Simulation summary

compound, space group, theory, cell volume V (40 atoms) [Å³]
Rb3CrH6, Fm-3m, HSE06, 696.5